{"formula": "YLiSiO4", "sg": "#14", "xc": "DFT (r2SCAN)", "electron DOS mass m_de [m0]": 0.63, "conduction band effective density of states N_c at 300 K [cm⁻³]": 1.2e+19, "energy separation between the two lowest conduction bands [eV]": 0.48, "effective hole mass [m0]": 2.9, "m*_DOS,h [m0]": 3.0, "effective valence band density of states (300 K) [cm⁻³]": 1.3e+20}
{"formula": "ZrRb2Br2Cl4", "sg": "#139", "xc": "r2SCAN+rVV10", "electron DOS mass m_de [m0]": 6.9, "conduction band effective density of states N_c at 300 K [cm⁻³]": 4.5e+20, "energy separation between the two lowest conduction bands [eV]": 0.00, "effective hole mass [m0]": 1.6, "m*_DOS,h [m0]": 4.2, "effective valence band density of states (300 K) [cm⁻³]": 2.1e+20}
{"formula": "SnLi4O4", "sg": "#63", "xc": "DFT (r2SCAN)", "electron DOS mass m_de [m0]": 0.54, "conduction band effective density of states N_c at 300 K [cm⁻³]": 9.9e+18, "energy separation between the two lowest conduction bands [eV]": 1.59, "effective hole mass [m0]": 3.7, "m*_DOS,h [m0]": 5.0, "effective valence band density of states (300 K) [cm⁻³]": 2.8e+20}
{"formula": "SmPr2N3", "sg": "#164", "xc": "DFT (r2SCAN)", "electron DOS mass m_de [m0]": 0.36, "conduction band effective density of states N_c at 300 K [cm⁻³]": 5.5e+18, "energy separation between the two lowest conduction bands [eV]": 3.13, "effective hole mass [m0]": 0.45, "m*_DOS,h [m0]": 1.2, "effective valence band density of states (300 K) [cm⁻³]": 3.1e+19}
{"formula": "Mg5CuO6", "sg": "#12", "xc": "DFT (r2SCAN)", "electron DOS mass m_de [m0]": 16, "conduction band effective density of states N_c at 300 K [cm⁻³]": 1.6e+21, "ΔE to next CB (same spin) [eV]": 2.76, "effective hole mass [m0]": 24, "m*_DOS,h [m0]": 24, "effective valence band density of states (300 K) [cm⁻³]": 3e+21}
{"formula": "xenotime-type ErAsO4", "xc": "DFT (r2SCAN)", "electron DOS mass m_de [m0]": 0.45, "conduction band effective density of states N_c at 300 K [cm⁻³]": 7.6e+18, "energy separation between the two lowest conduction bands [eV]": 1.98, "effective hole mass [m0]": 3.1, "m*_DOS,h [m0]": 5.3, "effective valence band density of states (300 K) [cm⁻³]": 3e+20}
{"formula": "WLa3O6Cl3", "sg": "#176", "xc": "DFT (r2SCAN)", "electron DOS mass m_de [m0]": 8.4, "conduction band effective density of states N_c at 300 K [cm⁻³]": 6.1e+20, "energy separation between the two lowest conduction bands [eV]": 0.00, "effective hole mass [m0]": 2.6, "m*_DOS,h [m0]": 3.7, "effective valence band density of states (300 K) [cm⁻³]": 1.8e+20}
{"formula": "KNa2PO2S2", "sg": "C2", "xc": "DFT (r2SCAN)", "electron DOS mass m_de [m0]": 0.42, "conduction band effective density of states N_c at 300 K [cm⁻³]": 6.7e+18, "energy separation between the two lowest conduction bands [eV]": 1.36, "effective hole mass [m0]": 2.9, "m*_DOS,h [m0]": 3.8, "effective valence band density of states (300 K) [cm⁻³]": 1.9e+20}
{"formula": "BiCaSrSbO6", "sg": "#16", "xc": "DFT (r2SCAN)", "electron DOS mass m_de [m0]": 0.63, "conduction band effective density of states N_c at 300 K [cm⁻³]": 1.2e+19, "energy separation between the two lowest conduction bands [eV]": 0.01, "effective hole mass [m0]": 1.3, "m*_DOS,h [m0]": 2.2, "effective valence band density of states (300 K) [cm⁻³]": 8.2e+19}
{"formula": "ThV2O6(SeO3)", "sg": "Pbcm", "xc": "DFT (r2SCAN)", "electron DOS mass m_de [m0]": 7.7, "conduction band effective density of states N_c at 300 K [cm⁻³]": 5.4e+20, "energy separation between the two lowest conduction bands [eV]": 0.00, "effective hole mass [m0]": 12, "m*_DOS,h [m0]": 14, "effective valence band density of states (300 K) [cm⁻³]": 1.4e+21}
{"formula": "MoRb2S4", "sg": "#62", "xc": "r2SCAN+rVV10", "electron DOS mass m_de [m0]": 1.2, "conduction band effective density of states N_c at 300 K [cm⁻³]": 3.3e+19, "energy separation between the two lowest conduction bands [eV]": 0.12, "effective hole mass [m0]": 1.7, "m*_DOS,h [m0]": 2.3, "effective valence band density of states (300 K) [cm⁻³]": 8.6e+19}
{"formula": "SrZnCoF6", "sg": "P-31c", "xc": "r2SCAN+U", "electron DOS mass m_de [m0]": 6.7, "conduction band effective density of states N_c at 300 K [cm⁻³]": 4.4e+20, "ΔE to next CB (same spin) [eV]": 0.00, "energy distance to the bottom of the conduction band of opposite spin [eV]": 0.19, "m*_DOS,h [m0]": 27, "effective valence band density of states (300 K) [cm⁻³]": 3.5e+21}
{"formula": "Np2CuLiO2Te2", "sg": "#115", "xc": "DFT (r2SCAN)", "electron DOS mass m_de [m0]": 2.7, "conduction band effective density of states N_c at 300 K [cm⁻³]": 1.1e+20, "ΔE to next CB (same spin) [eV]": 0.02, "effective hole mass [m0]": 6.9, "m*_DOS,h [m0]": 11, "effective valence band density of states (300 K) [cm⁻³]": 9.6e+20}
{"formula": "delta-SnCsI3", "xc": "r2SCAN+rVV10", "electron DOS mass m_de [m0]": 1.9, "conduction band effective density of states N_c at 300 K [cm⁻³]": 6.8e+19, "energy separation between the two lowest conduction bands [eV]": 0.00, "effective hole mass [m0]": 1.1, "m*_DOS,h [m0]": 1.7, "effective valence band density of states (300 K) [cm⁻³]": 5.7e+19}
{"formula": "CdRa3Ge2O8", "sg": "#164", "xc": "DFT (r2SCAN)", "electron DOS mass m_de [m0]": 0.32, "conduction band effective density of states N_c at 300 K [cm⁻³]": 4.6e+18, "energy separation between the two lowest conduction bands [eV]": 2.45, "effective hole mass [m0]": 4.0, "m*_DOS,h [m0]": 15, "effective valence band density of states (300 K) [cm⁻³]": 1.4e+21}
{"formula": "PaTl2RbTe4", "sg": "#10", "xc": "r2SCAN+rVV10", "electron DOS mass m_de [m0]": 8.7, "conduction band effective density of states N_c at 300 K [cm⁻³]": 6.4e+20, "energy separation between the two lowest conduction bands [eV]": 0.02, "effective hole mass [m0]": 0.72, "m*_DOS,h [m0]": 0.82, "effective valence band density of states (300 K) [cm⁻³]": 1.9e+19}
{"formula": "Ca2NAt", "sg": "P63/mmc", "xc": "DFT (r2SCAN)", "electron DOS mass m_de [m0]": 0.26, "conduction band effective density of states N_c at 300 K [cm⁻³]": 3.4e+18, "energy separation between the two lowest conduction bands [eV]": 1.64, "effective hole mass [m0]": 0.70, "m*_DOS,h [m0]": 1.2, "effective valence band density of states (300 K) [cm⁻³]": 3.2e+19}
{"formula": "NpZnKSe3", "sg": "#63", "xc": "r2SCAN+rVV10", "electron DOS mass m_de [m0]": 0.43, "conduction band effective density of states N_c at 300 K [cm⁻³]": 7e+18, "ΔE to next CB (same spin) [eV]": 0.26, "energy distance to the bottom of the conduction band of opposite spin [eV]": 0.14, "effective hole mass [m0]": 0.83, "m*_DOS,h [m0]": 1.7}
{"formula": "C28H18N4O4S4", "sg": "#2", "xc": "r2SCAN+rVV10", "electron DOS mass m_de [m0]": 2.7, "conduction band effective density of states N_c at 300 K [cm⁻³]": 1.1e+20, "energy separation between the two lowest conduction bands [eV]": 0.27, "effective hole mass [m0]": 9.6, "m*_DOS,h [m0]": 6.0, "effective valence band density of states (300 K) [cm⁻³]": 3.7e+20}
{"formula": "C4H12CuN10O2", "sg": "#14", "xc": "r2SCAN+rVV10", "electron DOS mass m_de [m0]": 13, "conduction band effective density of states N_c at 300 K [cm⁻³]": 1.1e+21, "ΔE to next CB (same spin) [eV]": 0.00, "energy distance to the bottom of the conduction band of opposite spin [eV]": 2.01, "effective hole mass [m0]": 8.8, "in-plane hole mass [m0]": 5.9}
{"formula": "Y5RbSe8", "sg": "#12", "xc": "r2SCAN+rVV10", "electron DOS mass m_de [m0]": 0.89, "conduction band effective density of states N_c at 300 K [cm⁻³]": 2.1e+19, "energy separation between the two lowest conduction bands [eV]": 0.32, "effective hole mass [m0]": 1.2, "m*_DOS,h [m0]": 2.0, "effective valence band density of states (300 K) [cm⁻³]": 7.2e+19}
{"formula": "Ce2PbRb2S6", "sg": "#12", "xc": "r2SCAN+rVV10", "electron DOS mass m_de [m0]": 22, "conduction band effective density of states N_c at 300 K [cm⁻³]": 2.6e+21, "energy separation between the two lowest conduction bands [eV]": 0.00, "effective hole mass [m0]": 4.4, "m*_DOS,h [m0]": 7.2, "effective valence band density of states (300 K) [cm⁻³]": 4.9e+20}
{"formula": "Pu3PdCs2O12", "sg": "#12", "xc": "DFT (r2SCAN)", "electron DOS mass m_de [m0]": 3.4, "conduction band effective density of states N_c at 300 K [cm⁻³]": 1.6e+20, "ΔE to next CB (same spin) [eV]": 0.21, "energy distance to the bottom of the conduction band of opposite spin [eV]": 0.10, "effective hole mass [m0]": 0.35, "m*_DOS,h [m0]": 0.56}
{"formula": "Cs5S3", "sg": "I4/m", "xc": "r2SCAN+rVV10", "electron DOS mass m_de [m0]": 5.1, "conduction band effective density of states N_c at 300 K [cm⁻³]": 2.9e+20, "energy separation between the two lowest conduction bands [eV]": 1.66, "effective hole mass [m0]": 3.0, "m*_DOS,h [m0]": 7.3, "effective valence band density of states (300 K) [cm⁻³]": 5e+20}
{"formula": "C18H26CuN4O4", "sg": "P-1", "xc": "r2SCAN+rVV10", "electron DOS mass m_de [m0]": 9.7, "conduction band effective density of states N_c at 300 K [cm⁻³]": 7.6e+20, "ΔE to next CB (same spin) [eV]": 1.41, "energy distance to the bottom of the conduction band of opposite spin [eV]": 1.42, "effective hole mass [m0]": 25, "m*_DOS,h [m0]": 9.0}
{"formula": "TiFe2Li2O5", "sg": "#1", "xc": "r2SCAN+U", "electron DOS mass m_de [m0]": 14, "conduction band effective density of states N_c at 300 K [cm⁻³]": 1.3e+21, "ΔE to next CB (same spin) [eV]": 0.01, "effective hole mass [m0]": 42, "m*_DOS,h [m0]": 21, "effective valence band density of states (300 K) [cm⁻³]": 2.3e+21}
{"formula": "TiTl2Cl5", "sg": "#47", "xc": "r2SCAN+U+rVV10", "electron DOS mass m_de [m0]": 8.2, "conduction band effective density of states N_c at 300 K [cm⁻³]": 5.8e+20, "ΔE to next CB (same spin) [eV]": 0.12, "effective hole mass [m0]": 10, "m*_DOS,h [m0]": 7.6, "effective valence band density of states (300 K) [cm⁻³]": 5.2e+20}
{"formula": "BaBiO5N", "sg": "#8", "xc": "DFT (r2SCAN)", "electron DOS mass m_de [m0]": 6.6, "conduction band effective density of states N_c at 300 K [cm⁻³]": 4.2e+20, "energy separation between the two lowest conduction bands [eV]": 0.15, "effective hole mass [m0]": 2.6, "m*_DOS,h [m0]": 2.5, "effective valence band density of states (300 K) [cm⁻³]": 1e+20}
{"formula": "BaNa2S2", "sg": "#164", "xc": "r2SCAN+rVV10", "electron DOS mass m_de [m0]": 1.8, "conduction band effective density of states N_c at 300 K [cm⁻³]": 5.8e+19, "energy separation between the two lowest conduction bands [eV]": 1.47, "effective hole mass [m0]": 2.4, "m*_DOS,h [m0]": 7.0, "effective valence band density of states (300 K) [cm⁻³]": 4.7e+20}
{"formula": "zincochromite (Cr2ZnO4)", "xc": "r2SCAN+U", "electron DOS mass m_de [m0]": 1.2, "conduction band effective density of states N_c at 300 K [cm⁻³]": 3.3e+19, "ΔE to next CB (same spin) [eV]": 0.05, "effective hole mass [m0]": 3.9, "m*_DOS,h [m0]": 4.7, "effective valence band density of states (300 K) [cm⁻³]": 2.5e+20}
{"formula": "HoErY2N4", "sg": "P2/m", "xc": "DFT (r2SCAN)", "electron DOS mass m_de [m0]": 0.60, "conduction band effective density of states N_c at 300 K [cm⁻³]": 1.2e+19, "energy separation between the two lowest conduction bands [eV]": 0.00, "effective hole mass [m0]": 0.51, "m*_DOS,h [m0]": 1.2, "effective valence band density of states (300 K) [cm⁻³]": 3.4e+19}
{"formula": "CoNa6Cl8", "sg": "#166", "xc": "r2SCAN+U", "electron DOS mass m_de [m0]": 20, "conduction band effective density of states N_c at 300 K [cm⁻³]": 2.2e+21, "ΔE to next CB (same spin) [eV]": 0.60, "effective hole mass [m0]": 4.5, "m*_DOS,h [m0]": 4.7, "effective valence band density of states (300 K) [cm⁻³]": 2.6e+20}